compound & symmetry & functional & result \\
\hline
rhombohedral LaLuCO & No. 160 & PBEsol & unit cell volume (hexagonal axes) 192.3 Å³; number of atoms in the cell 12 \\
RuIrNi2Si8 & P4/mmm & BLYP & unit cell volume 184.7 Å³; number of atoms in the cell 12 \\
tetragonal AgCu$_{2}$SbSe$_{4}$ & No. 121 & SG4 & unit cell volume (Z = 2) 375.6 Å³ \\
orthorhombic Hf$_{2}$TaC$_{3}$ & No. 71 & PET-OMat-S (machine-learned potential) & unit cell volume (12 atoms) 144.4 Å³ \\
triclinic FeCo$_{2}$PdB$_{4}$ & No. 2 & PET-OMat-S (machine-learned potential) & unit cell volume 135.7 Å³; number of atoms in the cell 16 \\
monoclinic BaSr$_{6}$PbBe$_{4}$Ti$_{7}$O$_{26}$ & No. 8 & r2SCAN & unit cell volume 1044 Å³; number of formula units Z 2 \\
orthorhombic TlMn$_{2}$Cl$_{5}$ & No. 63 & r2SCAN+U+rVV10 & unit cell volume (Z = 4) 773.4 Å³ \\
cubic Mg$_{4}$NiRh$_{6}$As$_{6}$ & No. 229 & r2SCAN & unit cell volume 525.0 Å³; number of atoms in the cell 34; volume per atom 15.44 Å³ \\